Ga2GeTe (I-42d), electrons as charge carriers by HSE06 with spin–orbit coupling -> Seebeck coefficient S at T = 600 K and doping concentration 1e+18 cm⁻³ -469 μV/K, Seebeck coefficient S at T = 600 K and doping concentration 1e+19 cm⁻³ -302 μV/K, Seebeck coefficient S at T = 600 K and doping concentration 1e+20 cm⁻³ -161 μV/K, Seebeck coefficient S at T = 600 K and doping concentration 1e+21 cm⁻³ -73 μV/K
YCo2In5 (Immm) by DFT-r2SCAN -> mean net atomic charge of Y from Bader analysis 1.68 e, mean net atomic charge of Co from Bader analysis -0.60 e, mean net atomic charge of In from Bader analysis -0.09 e
P (phosphorus) (P2/m) by r²SCAN+rVV10 -> monolayer thickness excluding van der Waals radii 2.09 Å, interlayer d-spacing of the bulk 5.44 Å, shortest interlayer contact distance d_min 3.38 Å
AlSnTaO6 (P321) by r²SCAN+rVV10 -> net spin moment 0.00 μ_B/atom
Au4In (C2/m) by DFT-r2SCAN -> n(Au 5d) per atom summed over filled states 9.7, EF-referenced center of mass of the occupied Au 5d partial DOS -4.58 eV, n(In 5s) per atom summed over filled states 1.3, EF-referenced center of mass of the occupied In 5s partial DOS -6.23 eV, n(In 5p) per atom summed over filled states 2.4, EF-referenced center of mass of the occupied In 5p partial DOS -4.29 eV
WB4 (tungsten tetraboride) (P63/mmc) by revPBE -> C33 950 GPa, C44 151 GPa, C66 214 GPa
V2MoAl (P4/mmm) by DFT-r2SCAN -> DOS(EF) 0.61 per eV per atom
La2ZnPdO6 (P21/c), antisite Pd on the La sublattice (Pd_La) by r²SCAN with HSE06 band edges -> zero-phonon line for electron capture in charge state +1 1.61 eV, relaxation energy E_rel (electron capture, initial charge +1) 0.88 eV, mean energy of the phonons coupled to electron capture by a center of charge +1 38 meV, Huang–Rhys factor (lower bound) for electron capture in the +1 charge state 23.0, classical energy barrier to non-radiative electron capture by the defect in charge state +1 0.15 eV, vertical emission energy for radiative electron capture by the +1 state 0.73 eV
Ge0.78125Si0.21875/Ge0.59375Si0.40625 grown on Si0.25Ge0.75(001) by HSE06 with spin–orbit coupling -> conduction band lineup (second layer measured from the first layer) -0.210 eV, valence band lineup (first layer measured from the second layer) 0.131 eV, theoretical band gap Eg of the first layer 0.938 eV, theoretical band gap Eg of the second layer 0.860 eV
CsMg4B3N6 (C2/m) by DFT-r2SCAN -> net spin moment 0.00 μ_B/atom
Ba2AgAs (R-3m) by r²SCAN+rVV10 -> Pugh's ratio B/G 1.84, longitudinal sound velocity 2.88 km/s, speed of sound (transverse waves) 1.62 km/s, average acoustic velocity 1.80 km/s, Debye characteristic temperature 158 K, minimum lattice thermal conductivity 0.30 W/m-K
La2MgGeO6(112) surface (P21/c) by DFT-r2SCAN -> VBM depth below vacuum 6.36 eV
Ca2MgZn3Ge4 (P-4m2) by DFT-r2SCAN -> bulk resistivity times mean free path along the axis where the product is largest 150 ×10⁻¹⁶ Ω m²
Ru2GeSb (Pmc21) by DFT-r2SCAN -> optical reflectivity R at 450 nm 46 %, optical reflectivity R at 550 nm 49 %, optical reflectivity R at 633 nm 47 %, optical reflectivity R at 650 nm 47 %
CaNb2O(P4O13)(P2O7) (C2/m), (11-1) slab, a half layer of O termination above Ca, from the bulk band edges by DFT-HSE06 -> surface EA 5.84 eV
Mg5RhAu2 (Pbam) by DFT-r2SCAN -> mean net atomic charge of Mg from Bader analysis 1.54 e, mean net atomic charge of Rh from Bader analysis -2.88 e, mean net atomic charge of Au from Bader analysis -2.42 e
Ba3ZnB5O10(PO4) (Pmn21) by DFT-r2SCAN -> stiffness coefficient c44 27.1 GPa, stiffness coefficient c55 70.1 GPa, stiffness coefficient c66 44.1 GPa
KNaLiP (R3m) by DFT-PBEsol -> frequency of the lowest Γ-point optical mode (negative values denote imaginary frequencies) 98.94 cm⁻¹
Y5Pt2Au2 (Cmce) by DFT-r2SCAN -> perceptual lightness L* 80, a* -2, b* value 11, chroma (C*ab) 11
CoCu5 (P4/mmm), +2.25% uniaxial strain along [001], other dimensions held by DFT-r2SCAN -> frequency of the lowest Γ-point optical mode (negative values denote imaginary frequencies) 82.00 cm⁻¹
PdGeS (Pca21), neutral Ge vacancy (V_Ge), 24-atom supercell by DFT-HSE06 -> theoretical occupied-unoccupied gap 0.044 eV
Cs2GeI2Br2 (I4/mmm) by r²SCAN+rVV10 -> average Bader volume of Cs 41.4 Å3, average Bader volume of Ge 17.8 Å3, average Bader volume of I 44.5 Å3, average Bader volume of Br 46.3 Å3
MgPbSn4Se6 (P2/m), sheared by +2.4% between the [001] and [010] axes by SevenNet-l3i5 (machine-learned potential) -> frequency of the lowest Γ-point optical mode (negative values denote imaginary frequencies) -32.67 cm⁻¹
Ga3AlAs2Sb2 (Cmm2) by DFT-PBEsol -> frequency of the lowest Γ-point optical mode (negative values denote imaginary frequencies) 57.26 cm⁻¹, isotropic average of the lattice thermal conductivity tensor at 300 K 21.25 W/m-K, directionally averaged lattice thermal conductivity at 300 K without isotope scattering 21.57 W/m-K
Sb4SiTe7 (P-3m1) by DFT-HSE06 -> theoretical minimum direct band gap 0.47 eV, theoretical Eg (with SOC) 0.08 eV, theoretical min. direct gap (incl. SOC) 0.08 eV
La2NiIr3Al4 (P-4m2) by DFT-r2SCAN -> real part ε1 of the complex permittivity for 633 nm light 0.97, optical dielectric constant (imaginary part, 633 nm) 18
CdAlSbS (R3m) by r²SCAN+rVV10 -> G 24 GPa, Young's modulus of elasticity 64 GPa
amorphous Sn65In28Ga7 oxide by r²SCAN+rVV10 (remark: a learned potential made the glass; this method failed its lab check; its conductivities tend to be low) -> Allen–Feldman κ at 100 K 0.445 W/m-K, Allen–Feldman κ at 150 K 0.590 W/m-K, Allen–Feldman κ at 200 K 0.693 W/m-K, Allen–Feldman κ at 250 K 0.765 W/m-K, Allen–Feldman κ at 400 K 0.877 W/m-K, Allen–Feldman κ at 500 K 0.911 W/m-K
NaSb3O4Cl2 (Amm2) by DFT-r2SCAN -> E_above_hull 28 meV per atom, cohesion energy 3.76 eV atom⁻¹, density 5.10 g/cc, formation energy with SOC -1.480 eV atom⁻¹
TiCd2Sn (P4/mmm) by PET-OMAD-S (machine-learned potential) -> C44 41.44 GPa, Poisson's ratio νH in the Hill approximation 0.304, longitudinal sound velocity vl (polycrystalline) 4.014 km/s, transverse acoustic velocity vT in polycrystalline form 2.129 km/s, Debye temperature from elastic wave velocities 263.3 K
Pt4Ag (R-3m) by DFT-r2SCAN -> frequency of the lowest Γ-point optical mode (negative values denote imaginary frequencies) 31.68 cm⁻¹
Fe3Si (triiron silicide) (P4/mmm) by DFT-r2SCAN -> Si magnetic moment -0.12 Bohr magnetons